- HfSi₂C₃ [P3m1]: SevenNet-0 (machine-learned potential) conventional cell volume 145.7 Å³, number of formula units Z 2